{"compound": "K2Cr2AsSe6", "space_group": "C2/m", "method": "r2SCAN+rVV10", "size of the Cr NMR quadrupolar coupling CQ [MHz]": 3.00, "highest ν_NQR(Cr) [MHz]": 1.50, "EFG Vzz (As) [×10²¹ V/m²]": -1.43, "asymmetry parameter of the electric field gradient at As": 0.34, "size of the As NMR quadrupolar coupling CQ [MHz]": 10.7, "highest ν_NQR(As) [MHz]": 5.47}
{"compound": "Ca4Nb2O9", "space_group": "P21/c", "method": "DFT (r2SCAN)", "ε∞": 4.22, "lattice contribution to the permittivity ε_latt": 31.6, "refractive index": 2.05, "birefringence": 0.054, "sub-bandgap reflectance": 0.119, "electronic part of the polarisability (αel) [Å³ per formula unit]": 23.7}